First-principles data

Q: What does r2SCAN give for Y2Cu2Au (space group P4/mbm)?
A: The CIELAB lightness L* is 79, the CIELAB a* (+ red, − green) is 0.00, the colour coordinate b* is 21 and the C* is 21.

Task: estimate the r2SCAN+U result for Na2CaMnAl2(PO4)2(OH)2F4 (space group P-1).
Answer: abs(C$_Q$) for Ca 2.08 MHz, highest Ca NQR frequency 0.409 MHz, principal EFG component V$_{zz}$ at the Mn site -3.29 ×10²¹ V/m², EFG asymmetry (Mn) 0.38, abs(C$_Q$) for Mn 26.2 MHz and highest Mn NQR frequency 7.66 MHz

Q: What does r2SCAN give for RbFeCrS3 (space group P21/m)?
A: The magnetization is 0.088 T and the degree of spin polarisation at the Fermi energy is -100 %.

Task: estimate the r2SCAN result for Zr$_2$NiAl$_8$ (space group P4/mmm, #123).
Answer: optical dielectric constant (real part, 633 nm) 3.1 and ε″(633 nm) 17

Task: estimate the PET-OMat-S+D3(BJ) (machine-learned potential) result for CaAgSI (space group R-3m).
Answer: E$_{form}$ -1.3 eV/atom

Q: What does r2SCAN+rVV10 with HSE06 band edges give for F on Se's site in CdZnSe2 (space group R3m) (site 3a at 0 0 0.62)?
A: The PL band width W(300 K) for hole capture by the -1 state is 0.38 eV.

Q: What does PBEsol give for a V$_{Ru}^{×}$ center in NbRu$_2$Fe (space group P4/mmm, #123) (32-atom cell, chemical potentials of the pure elements)?
A: The formation energy E$_f$ is 1.8 eV.

Task: estimate the r2SCAN+rVV10 with HSE06 band edges result for P4/nmm SrHBr(001) on Pm-3m BaZrO3(100).
Answer: ΔE$_v$ (SrHBr relative to BaZrO$_3$) -0.997 eV and ΔE$_c$ (SrHBr relative to BaZrO$_3$) -0.900 eV

Task: estimate the r2SCAN+rVV10 with HSE06 band edges result for As on Ge's site in MgGeTe2 (space group R-3m).
Answer: (+/-) level relative to the valence band maximum 0.43 eV and (+/-) level's depth below the conduction band minimum 0.19 eV

Task: estimate the r2SCAN result for MgIn$_8$Ga$_6$ (space group R$\bar{3}$, #148).
Answer: CIELAB lightness L* 92, CIELAB a* (+ red, − green) -1, colour coordinate b* 0.00 and C* 1

Task: estimate the PET-OMat-S (machine-learned potential) result for Pb2Cu2Ce (space group I4/mmm).
Answer: E$_{form}$ -0.1 eV/atom

Task: estimate the r2SCAN+U result for Cu$_3$Fe$_2$(SeO$_3$)$_6$ (space group P2$_1$/c, #14).
Answer: compression modulus 57 GPa

Q: What does revTPSS give for Mg$_2$AlNbO$_6$ (space group Fm$\bar{3}$m, #225)?
A: The calculated smallest valence-to-conduction band gap at the same k-point is 1.596 eV.

Q: What does HSE12s give for TaRhNiCu (space group I$\bar{4}$m2, #119)?
A: The calculated band-gap energy is 0.0 eV.

Task: estimate the r2SCAN result for ScRuIrAl (space group F$\bar{4}$3m, #216).
Answer: G 88.2 GPa, modulus of elasticity in tension 230 GPa, transverse contraction ratio 0.30, density 10.2 g/cm3, inverse volume compressibility 196 GPa and universal anisotropy factor A$_U$ 0.04

Q: What does RPBE give for the (01$\bar{1}$2) Fe$_5$Ge surface (space group P$\bar{3}$m1, #164) (slab: large)?
A: The DFT (RPBE) adsorption energy for C* is 1.09 eV, the DFT (RPBE) adsorption energy for O* is -0.63 eV and the ΔE_C* − ΔE_O* (RPBE) is 1.72 eV.

Q: What does r2SCAN+rVV10 with HSE06 band edges give for a H$_{i}$ center in β-GaS (space group P6$_3$/mmc, #194)?
A: The zero-phonon energy for hole capture at a centre of charge 0 is 1.46 eV and the Franck–Condon shift for hole capture at charge 0 is 1.69 eV.

Task: estimate the r2SCAN with HSE06's shift result for a-Se$_{0.67}$Te$_{0.12}$Sb$_{0.11}$Ge$_{0.1}$ (remark: a learned potential made the glass).
Answer: n at 1550 nm 2.951

Q: What does r2SCAN give for Ag2CuAlF6 (space group C2/m)?
A: The calculated band-gap energy is 1.8 eV.

Task: estimate the LDA result for Ga$_3$AlAs$_3$N (space group R3m, #160) (remark: doubtful: it includes the strain energy of another functional's geometry).
Answer: E$_{form}$ -0.3 eV/atom

Q: What does r2SCAN give for La$_6$FeGe$_2$S$_{14}$ (space group P3, #143)?
A: The E$_{hull}$ is 0.0 meV/atom, the cohesive energy per atom is 5.21 eV/atom and the density is 4.53 g/cm3.
Experimentally, La6FeGe2S14 (hexagonal, P63) has a density of 4.59 g/cm³ (calculated from X-ray cell).

Task: estimate the a dielectric-dependent hybrid + SOC result for the LaScO3/LaLu0.5In0.5O3 interface on LaLu0.5In0.5O3(001).
Answer: ΔE$_v$ (LaScO3 relative to LaLu0.5In0.5O3) -0.210 eV, calculated E$_g$(LaScO$_3$) 5.986 eV and calculated E$_g$(LaLu0.5In0.5O3) 5.838 eV

Task: estimate the r2SCAN result for Ta$_2$Ru$_3$Ge (space group P4/mmm, #123).
Answer: Ta 5d orbital occupancy per atom 3.8, occupied Ta 5d band centre relative to E$_F$ -3.35 eV, Ru 4d orbital occupancy per atom 7.4, occupied Ru 4d band centre relative to E$_F$ -3.25 eV, Ge 4s orbital occupancy per atom 1.3 and occupied Ge 4s band centre relative to E$_F$ -10.31 eV

Q: What does PBEsol give for CsZnGaF$_6$ (space group P312, #149)?
A: The compression modulus is 37 GPa.